First-principles data

Compound; Space group; Functional; Remark; Energy of mixing from LaAlO3 and GaAlO3 in the P21/m structure [meV/atom]
lanthanum gallium aluminum oxide LaGa3Al4O12; Cm, #8; r²SCAN; doubtful: the cell and its end members may not have kept one structure; 85.88